DFT results

When Ca(SH)Cl (C2/m) is calculated with HSE06, the calculated band gap energy E$_{g}$ of the free-standing monolayer is 5.42 eV.
When CuCrP$_{2}$Se$_{6}$ (C2) is calculated with HSE06, the calculated band gap energy E$_{g}$ of the free-standing monolayer is 1.75 eV.
We ran r2SCAN+rVV10 on Ba3CaPd2 (C2/m) and found that its calculated band gap energy E$_{g}$ of the free-standing monolayer is 0.00 eV.
We ran HSE06 on Sb3SeBr4Cl3 (P3m1) and found that its calculated band gap energy E$_{g}$ of the free-standing monolayer is 2.50 eV.